Computed values

Crystal & Symmetry & System & Functional & Remark & Result & lab value \\
\hline
Im-3m Fe(100) on I-42m Cu2ZnGeSe4(001) & - & - & r2SCAN+rVV10 & this method failed a lab check: work of separation & work of separation 1.80 J/m² & - \\
Cu$_{4}$Al intermetallic & P2$_{1}$3 & positive charge carriers (holes) & r2SCAN + SOC & The undoped crystal's own electrons and holes change the coefficient by 10 μV/K or more up to 10²¹ per cm³ at 300 K, up to 10²¹ at 600 K and up to 10²¹ at 900 K, and the second set's often at heavier doping and lower temperature too. Those values hang on the overlap, and on giving electrons and holes the same relaxation time. r2SCAN can close a real gap. HSE06 gives these bands no gap & Seebeck coefficient at 300 K (doping 1e+18 per cm³) 4 μV/K; Seebeck coefficient at 300 K (doping 1e+19 per cm³) 4 μV/K; Seebeck coefficient at 300 K (doping 1e+20 per cm³) 4 μV/K; Seebeck coefficient at 300 K (doping 1e+21 per cm³) 5 μV/K & - \\
tetragonal Pb$_{3}$O$_{4}$ & - & - & HSE06 & - & electronic permittivity 4.94; refractive index 2.22; birefringence 0.034; reflectance below the gap 0.144; electronic polarisability 17.8 Å³ per formula unit & refractive index 2.4 (minium, at 589 nm), size of the birefringence 0.01 (tetragonal, at 589 nm) \\
lutetium gallium sulfide Lu$_{5}$GaS$_{9}$ & P$\bar{1}$ & $\mathrm{Ga_{Lu}}$, 2i site at (0.04, 0.19, 0.46) & HSE06 & further charges may be stable & transition level above valence band (+2/0) 0.90 eV; transition level below conduction band (+2/0) 1.85 eV; transition level above valence band (0/-1) 2.67 eV; transition level below conduction band (0/-1) 0.09 eV & - \\
rubidium copper palladium selenide RbCuPdSe$_{5}$ & P2$_{1}$/m & - & r2SCAN & - & field gradient Vzz (Rb) -1.63 ×10²¹ V/m²; field gradient's asymmetry (Rb) 0.82; quadrupole coupling size (Rb) 5.26 MHz; highest NQR line (Rb) 2.91 MHz; field gradient Vzz (Cu) 3.31 ×10²¹ V/m²; field gradient's asymmetry (Cu) 0.06 & - \\
gallium aluminum nitride Ga$_{3}$AlN$_{4}$ & Pm & $\mathrm{Va_{Ga}}$, Wyck. 1a, frac. coords. 0.5 0 0.67 & HSE06 & - & transition level above valence band (0/-1) 1.63 eV; transition level below conduction band (0/-1) 2.08 eV; transition level above valence band (-1/-2) 2.05 eV; transition level below conduction band (-1/-2) 1.67 eV; transition level above valence band (-2/-3) 2.47 eV; transition level below conduction band (-2/-3) 1.25 eV & - \\
SrSO$_{4}$ & P6$_{4}$22 & - & r2SCAN & - & distance to the next valence band 0.07 eV & - \\
Pnma SrCO3(001) on F-43m BeTe(110) & - & - & r2SCAN+rVV10 with HSE06 band edges & - & valence offset (film less substrate) -2.66 eV; conduction offset (film less substrate) 1.36 eV & - \\
YHfNi2 & P4/mmm & - & rev-vdW-DF2 & - & density of states within about 0.2 eV of the Fermi level 0.857 states/eV per atom; mean Fermi velocity 3.768 10⁵ m/s & - \\
Bi$_{6}$MgO$_{15}$P$_{2}$ & C2 & - & r2SCAN & - & bulk over shear modulus 1.92; longitudinal sound speed 3.48 km/s; transverse sound speed 1.93 km/s; mean sound speed 2.15 km/s; Debye temperature 263 K; minimum lattice thermal conductivity 0.69 W/(m K) & - \\
NbB$_{2}$(10$\bar{1}$1) covered by WSi$_{2}$(101) & - & - & r2SCAN+rVV10 & - & work of separation 3.31 J/m²; shortest distance across 2.06 Å; contact potential 0.76 eV & - \\
Sr$_{6}$Au$_{5}$Sn intermetallic & Immm & - & r2SCAN & - & interband ε2 (3 eV) 5.7; interband ε2 (5 eV) 4.0 & - \\
magnesium chromium nitride Mg$_{3}$CrN$_{4}$ & Pmn2$_{1}$ & - & HSE06 & - & computed band gap 2.91 eV & - \\
CsK4GaO4 & Pbca & - & r2SCAN & - & electron density of states mass 0.42 m_e; effective density of conduction states at 300 K 6.9e+18 per cm³; distance to the next conduction band 0.32 eV; hole mass 20 m_e; hole density of states mass 18 m_e; effective density of valence states at 300 K 1.8e+21 per cm³ & - \\
Ba2AgGe3 & Fmmm & - & r2SCAN & - & volume 28.1 Å³ per atom & - \\
Nb$_{2}$PtGa intermetallic & P4/mmm & - & r2SCAN & - & absorption of a small sphere in water (400 to 700 nm) 16 μm²/μm³; absorption of a small sphere in water (700 to 1350 nm) 3.8 μm²/μm³ & - \\
FeGeF4 & C2/c & - & r2SCAN+U+rVV10 & - & exfoliation energy 11.9 meV/Å²; exfoliation energy 24 meV/atom; exfoliation energy from a better stacking 13.8 meV/Å²; layer ionisation energy 5.74 eV; layer electron affinity 2.46 eV & - \\
SrMgNiGa intermetallic & R3m & - & r2SCAN & - & quadrupole coupling size (Mg) 10.9 MHz; highest NQR line (Mg) 3.28 MHz; field gradient Vzz (Ni) 3.06 ×10²¹ V/m²; field gradient's asymmetry (Ni) 0.00; quadrupole coupling size (Ni) 12.0 MHz; highest NQR line (Ni) 5.99 MHz & - \\
AgCd2InS4 & I-42m & Cd vacancy, in the growth that favours it most & r2SCAN+rVV10 with HSE06 band edges & further charges may be stable & formation energy with Fermi level in mid gap 1.96 eV & - \\
Zr4PN2S & P-6m2 & - & r2SCAN & - & mean Bader basin volume (Zr) 12.8 Å³; mean Bader basin volume (P) 21.8 Å³; mean Bader basin volume (N) 13.1 Å³; mean Bader basin volume (S) 21.3 Å³ & - \\
LaCu2Zn10 & Fmmm & - & r2SCAN & - & permittivity at 633 nm (ε1) -12; permittivity at 633 nm (ε2) 32 & - \\
manganese titanium oxide Mn$_{3}$TiO$_{6}$ & P1 & - & r2SCAN+U & - & magnetisation 1.39 T & - \\
Cu(100) covered by Al(100) & - & - & r2SCAN+rVV10 & - & work of separation 3.21 J/m²; shortest distance across 2.41 Å; contact potential -0.285 eV & - \\
lanthanum nickel phosphide LaNi$_{2}$P$_{2}$ & I4/mmm & - & r2SCAN & - & superconducting temperature at other mu star (0.10) 6.2 K; superconducting temperature at other mu star (0.16) 3.4 K & - \\
Zr2Mo3Mn & R-3m & - & r2SCAN & - & plasma frequency 3.79 eV; rms Fermi velocity 3.79 ×10⁵ m/s; resistivity times mean free path 14.1 ×10⁻¹⁶ Ω m²; lowest plasma frequency 2.33 eV; highest plasma frequency 4.34 eV; resistivity times mean free path along best axis 10.9 ×10⁻¹⁶ Ω m² & - \\
TiIn$_{2}$Br$_{2}$Cl$_{4}$ & C2/m & - & r2SCAN+U+rVV10 & - & electrons per atom (filled shells, Cl 3p) 5.4; band centre from the valence band top (filled shells, Cl 3p) -2.98 eV & - \\
rubidium potassium zinc antimonide RbKZn$_{2}$Sb$_{2}$ & P$\bar{3}$m1 & - & r2SCAN+rVV10 & - & elastic constant (C11) 89.9 GPa; elastic constant (C12) 26.1 GPa; elastic constant (C13) 9.2 GPa; elastic constant (C33) 34.9 GPa; elastic constant (C44) 14.4 GPa; elastic constant (C14) 0.9 GPa & - \\
CsCuFe2Br8 & C2/m & - & r2SCAN+U+rVV10 & - & energy above hull 79 meV/atom; density 4.09 g/cm³ & - \\
PbMgF4 & Cmc21 & - & PBE0 & - & computed band gap 7.03 eV & - \\
ZrTi$_{2}$Fe$_{9}$ intermetallic & R$\bar{3}$m & - & r2SCAN & - & volume 13.5 Å³ per atom & - \\
gallium aluminum iridium oxide Ga$_{2}$Al$_{5}$IrO$_{12}$ & P$\bar{1}$ & (100)-oriented surface & r2SCAN & - & surface ionization energy 4.94 eV & - \\
cesium sodium copper chloride Cs$_{3}$NaCu$_{2}$Cl$_{6}$ & P$\bar{3}$m1 & - & r2SCAN+rVV10 & - & field gradient Vzz (Na) -0.17 ×10²¹ V/m²; field gradient's asymmetry (Na) 0.00; quadrupole coupling size (Na) 0.427 MHz; highest NQR line (Na) 0.213 MHz; field gradient Vzz (Cu) 15.0 ×10²¹ V/m²; field gradient's asymmetry (Cu) 0.00 & - \\